[DFT (LDA)] epsilon-TiH2 [#139], under 12 GPa: density of states within about 0.2 eV of the Fermi level = 0.283 states/eV per atom, mean Fermi velocity = 2.979 10⁵ m/s, shear modulus (Hill average) = 39.79 GPa, Young's modulus (Hill average) = 112.1 GPa, elastic constant C11 = 331.8 GPa, elastic constant C12 = 146.3 GPa
[DFT-r2SCAN] V2(BO3)(CO3) [#13]: net magnetic moment = 0.0 μB per atom
[DFT-HSE06] NbOCl2 [#15]: computed band gap = 1.9 eV
[DFT-r2SCAN] Ba2LaTaO6 [#14]: computed least direct gap = 4.23 eV
[r2SCAN+rVV10] CsSbO2 [#15]: density-of-states mass of the electrons = 2.10 mₑ, electron mass in the lightest direction = 0.95 mₑ, electron mass in the heaviest direction = 2.27 mₑ, electrons' distance to the next band at their edge = 1.09 eV, density-of-states mass of the holes = 9.88 mₑ, hole mass in the lightest direction = 1.39 mₑ
[Stillinger-Weber (force field)] ordered Cd0.75Zn0.25S [#115]: volume = 23 Å³ per atom
[optB86b-vdW] BaSb2 [P21/m]: density = 6.09 g/cm³, energy above competing phases = -26 meV/atom, states at Fermi level = 0.13 per eV per atom
[r2SCAN+D3(BJ)] B2NP [#156]: volume = 11 Å³ per atom